Simulation summary

Ag2MgCr2O8 (Amm2) / r²SCAN / phonon contribution to the entropy (T = 50 K) 47 J/(mol K) / phonon contribution to the entropy (T = 100 K) 117 J/(mol K) / phonon contribution to the entropy (T = 200 K) 234 J/(mol K) / phonon contribution to the entropy (T = 298 K) 324 J/(mol K) / phonon contribution to the entropy (T = 600 K) 515 J/(mol K) / phonon contribution to the entropy (T = 1000 K) 671 J/(mol K)
Ca2Fe2Si2N (C2/m) / r²SCAN / ΔE_hull 106 meV per atom / E_coh per atom 4.53 eV atom⁻¹ / density of states at the Fermi level 0.36 per eV per atom / bare linear specific-heat coefficient γb 5.95 mJ/(mol K²) / mass per unit volume 3.87 g cm⁻³
Ta8MnFeP2 (P4/m), 2 + 2 superlattice / PBEsol+DMFT / electronic specific heat coefficient 37.86 mJ/(mol K²)
Nd2Pd3Ge5 (Ibam) / r²SCAN / ΔE_hull 0.0 meV per atom / density of states at the Fermi level 0.29 per eV per atom / bare linear specific-heat coefficient γb 6.9 mJ/(mol K²) / mass per unit volume 8.46 g cm⁻³ [experiment: density = 8.601 g/cm³ (U2Co3Si5 type, single crystal, X-ray density, single-crystal X-ray diffraction)]